| compound | space group | theory | result |
|---|---|---|---|
| B1 aluminum monophosphide | - | GFN1-xTB (tight binding) | volume of the conventional unit cell 138.9 Å³; number of atoms in the cell 8 |
| rhombohedral Lu4Sr2BaO9 | R32, #155 | hybrid DFT (HSE06) | volume of the conventional unit cell (hexagonal axes) 757.8 Å³; number of atoms in the cell 48 |
| LaAl | Cmcm | DFT (r2SCAN) | volume of the conventional unit cell 239.4 Å³; number of atoms in the cell 8 |
| rhombohedral MnPbAg2Cl6 | R-3, #148 | PET-OMat-S (machine-learned potential) | volume of the conventional unit cell (hexagonal axes, 30 atoms) 802.5 Å³ |